hybrid DFT (HSE06) gives zircon-type GdVO4 (temperature: 300) a share of the heat-carrying phonons' scattering that is by four-phonon collisions at 300 K by the Boltzmann equation in HSE06 of 6.3 % and a free path beyond which half of the heat is carried at 300 K by the Boltzmann equation in HSE06 of 35.9 nm.